| compound | space group | method | constant-volume heat capacity at 50 K [J/(mol K)] | constant-volume heat capacity at 100 K [J/(mol K)] | constant-volume heat capacity at 200 K [J/(mol K)] | constant-volume heat capacity at 298 K [J/(mol K)] | constant-volume heat capacity at 600 K [J/(mol K)] | constant-volume heat capacity at 1000 K [J/(mol K)] |
|---|---|---|---|---|---|---|---|---|
| rhombohedral BaZn(SeO$_{4}$)$_{2}$ | R$\bar{3}$ | DFT (r2SCAN) | 54 | 115 | 185 | 223 | 272 | 289 |